First-principles data

SevenNet-l3i5 (machine-learned potential) predicts that CdHg₂Te₄Zn in I-4 has a G_VRH of 13.61 GPa, an E_VRH of 36.25 GPa, an elastic constant C11 of 46.02 GPa, an elastic constant C12 of 30.44 GPa, an elastic constant C13 of 31.07 GPa and an elastic constant C33 of 46.58 GPa. HISS gives the Co₂Ni₅Pt₂(001) surface in C2/m (10.8 Å film) an electronic DOS in a window of about ±0.2 eV centered on the Fermi energy of 0.192 states/eV per atom, a spin polarization P close to the Fermi level of -11.16 % and a highest spin moment of any atom of 2.518 μ_B. r2SCAN+rVV10 shifted to the HSE06 gap gives C₁₈H₁₄ClN₃ in P-1 a refractive index at 589 nm in a direction 41° from the b axis of 1.65, a n(589 nm) at 27° from c of 1.94 and a refractive index at 589 nm in a direction 51° from the b axis of 2.26. r²SCAN gives BiGaIn₁₄ in P4/mmm a width of the photon-energy range with hyperbolic dispersion of 0.00 eV and a mean imaginary part of the interband dielectric function from 800 to 2500 nm of 66. r²SCAN predicts that Al₃Ca₆N₁₈Si₈ in P1 has an aluminum 3p occupation number per atom of 0.9, a centroid of the occupied Al 3p PDOS (E_VBM = 0) of -3.83 eV, a silicon 3p occupation number per atom of 1.2, a centroid of the occupied Si 3p PDOS (E_VBM = 0) of -4.74 eV, a nitrogen 2p occupation number per atom of 4.6 and a centroid of the occupied N 2p PDOS (E_VBM = 0) of -2.93 eV. r²SCAN predicts that Al_{Co} in L12 Co₃V (1 in 24) has a lattice parameter a of 3.490 Å, an average bond length at the dopant site (12 nearest neighbors) of 2.514 Å and a change in cell volume per atom of 1.193 %. r2SCAN+rVV10 predicts that Cu₂PS₅ in P1 has an EFG Vzz (P) of 2.45 ×10²¹ V/m² and a quadrupole asymmetry parameter for phosphorus of 0.59. r²SCAN gives AgAl₂Zn in P2/m an imaginary part of the interband dielectric function at 0.5 eV of 72, an imaginary part of the interband dielectric function at 0.75 eV of 65, an imaginary part of the interband dielectric function at 1 eV of 44, an imaginary part of the interband dielectric function at 1.25 eV of 34, an imaginary part of the interband dielectric function at 1.5 eV of 28 and an imaginary part of the interband dielectric function at 2 eV of 20. r²SCAN gives hcp Sc a bare Drude plasma energy of 3.18 eV, a lowest principal unscreened plasma frequency of 2.80 eV, a ħω of the lowest plasmon of 6.99 eV, a solar absorptance of an opaque sample of 46 %, a daylight transmittance of a 10 nm film of 24 % and a width of the photon-energy range with hyperbolic dispersion of 0.00 eV. HSE06 with spin–orbit coupling gives free carriers (electrons) in Ba₃CrN₃ in P6₃/m a thermopower at room temperature for a doping level of 1e+18 cm⁻³ of -13 uV/K, a thermopower at room temperature for a doping level of 1e+19 cm⁻³ of -13 uV/K, a thermopower at room temperature for a doping level of 1e+20 cm⁻³ of -10 uV/K and a thermopower at room temperature for a doping level of 1e+21 cm⁻³ of 7 uV/K. r²SCAN gives Ce₃FeInS₇ in P6₃ (at 300 K) a median phonon mean free path for heat conduction of 16 nm, a thermal-conductivity-weighted median phonon group velocity of 2.0 km/s and a median lifetime of heat-carrying phonons of 7.0 ps. r²SCAN predicts that ordered CuTe₀.₇₅S₀.₂₅ in Pmn2₁ has an EFG Vzz (S) of -1.34 ×10²¹ V/m², a quadrupole asymmetry parameter for sulfur of 0.43, a magnitude of the S quadrupole coupling constant of 2.24 MHz and a highest pure quadrupole resonance frequency of sulfur of 1.15 MHz. r2SCAN with hybrid band edges gives the Hf₀.₆P₀.₄O₂.₂–GaN interface (remark: a learned potential made the glass; this method failed a lab check: barrier for electrons) a conduction band offset (Hf₀.₆P₀.₄O₂.₂ relative to GaN) of 2.877 eV. r²SCAN gives the (010) surface of TeO3 in Pnna (ending in half a plane of O over O and Te) an outward shift δz of outer O atoms with respect to mid-slab of 0.04 Å. r²SCAN gives Hf3ZrO8 in I-42m a crystal density of 9.37 g/cm3, a ΔE vs. competing phases of 43 meV atom⁻¹ and an E_coh of 7.70 eV per atom. r²SCAN predicts that Fe₂NNiPd in P4/mmm (remark: elastically unstable) has a crystal density of 8.60 g/cm3. r2SCAN+rVV10 gives Bi2SeS2 in R-3m (at 300 K) a median group velocity of heat-carrying phonons along the direction of lowest thermal conductivity of 1.1 km/s and a median relaxation time τ of the heat carriers in the most thermally resistive direction of 58 ps. HSE predicts that the CaCd₂P₂(10-11) surface in P-3m1 (Cd-terminated, with P beneath, from the bulk band edges) has a surface ionization energy of 4.25 eV. r²SCAN gives AuCu₃Ga₄La₂ in P-4m2 a width of the photon-energy range with hyperbolic dispersion of 0.00 eV and a mean imaginary part of the interband dielectric function from 800 to 2500 nm of 32. GFN1-xTB (tight binding) gives GeSi3 in P2/m (-1.5% biaxial strain in the (010) plane, other dimensions held) a lowest optical-branch frequency at the BZ center (negative for an imaginary mode) of 62.04 cm^-1. r²SCAN gives AgCrS₂ in P6₃/mmc an elastic tensor component C11 of 111 GPa, an elastic tensor component C12 of 34.3 GPa, an elastic tensor component C13 of 51.5 GPa, an elastic tensor component C33 of 258 GPa and an elastic tensor component C44 of 5.1 GPa. r²SCAN predicts that N₃STi₄ in P6₃/mmc has a width of the photon-energy range with hyperbolic dispersion of 0.00 eV and a mean imaginary part of the interband dielectric function from 800 to 2500 nm of 48. HSE06 with spin–orbit coupling predicts that free carriers (electrons) in CTlZr₂ in P6₃/mmc has a thermopower at 900 K for a doping level of 1e+18 cm⁻³ of 13 uV/K, a thermopower at 900 K for a doping level of 1e+19 cm⁻³ of 13 uV/K, a thermopower at 900 K for a doping level of 1e+20 cm⁻³ of 13 uV/K and a thermopower at 900 K for a doping level of 1e+21 cm⁻³ of 14 uV/K. r²SCAN gives Y7Ta3O18 in P-1 a formation energy relative to the convex hull of 30 meV atom⁻¹, an E_coh of 7.36 eV per atom, a crystal density of 6.76 g/cm3 and a formation enthalpy with spin-orbit coupling of -3.651 eV per atom.